Computed values

formula  space group  case  functional  result
Mn2Hf3S8  #12  temperature: 300 K  DFT (r2SCAN)  median mean free path Λ of thermal energy carriers 70 nm; median group velocity v_g of the heat carriers 2.3 km s⁻¹; κ-weighted median phonon relaxation time 24 ps
Gd3(BO3)2F3  #15  -  r2SCAN shifted to the HSE06 gap  direct-transition absorption onset at α = 1 × 10⁴ cm⁻¹ 7.47 eV; calculated offset of the absorption onset above the band gap 0.11 eV; direct-transition absorption onset at α = 10 × 10⁴ cm⁻¹ 8.21 eV; α at 589 nm (direct transitions only) 0.00 per μm; theoretical maximum power conversion efficiency of a 0.5 μm thick solar cell from direct absorption 0.0 %
Hf2CrSi2  #12  -  DFT (r2SCAN)  ΔH_f -0.66 eV atom⁻¹
Co2Ni2ZnSi5  #164  -  DFT-PBEsol  G-modulus 82 GPa; elastic modulus 213 GPa